First-principles data

CoNi$_{4}$Cu$_{2}$ [No. 12] by PBEsol → cell volume V (Z = 2) 148.7 Å³, volume per atom 10.62 Å³
ilmenite lithium niobate by SevenNet-l3i5 (machine-learned potential) → unit cell volume (hexagonal axes) 350.5 Å³, number of atoms in the cell 30
KBe2Br3Cl2 [C2] by PBEsol → volume of the conventional unit cell (Z = 2) 411.5 Å³
Li$_{4}$BiInO$_{6}$ [No. 13] by r2SCAN → unit-cell volume 248.2 Å³, number of formula units Z 2
LiBaCuGeSe$_{4}$ [No. 82] by r2SCAN+rVV10 → unit cell volume (16 atoms) 397.9 Å³
Al$_{2}$BNP$_{2}$ [No. 8] by HSE06 → unit cell volume (12 atoms) 166.2 Å³
MgZrZn [No. 129] by r2SCAN+SOC → conventional cell volume 116.9 Å³, number of formula units Z 2
tetragonal CsAuI3 [I4/mmm] by LDA → unit cell volume (Z = 4) 716.5 Å³, volume per atom 35.82 Å³
Hf$_{3}$Ta$_{2}$Ge$_{3}$ [No. 193] by r2SCAN → unit cell volume 288.0 Å³, number of atoms in the cell 16, volume per atom 18.00 Å³
Ta$_{2}$VO$_{6}$ [No. 136] by r2SCAN+rVV10 (remark: not the ground state) → unit-cell volume (Z = 2) 205.9 Å³, volume per atom 11.44 Å³
MnKO₂ [No. 12] by r2SCANh → conventional cell volume 103.7 Å³, number of formula units Z 2
ZrSnS$_{2}$Se$_{2}$ [No. 6] by LDA → cell volume 139.7 Å³, number of formula units Z 1, volume per atom 23.29 Å³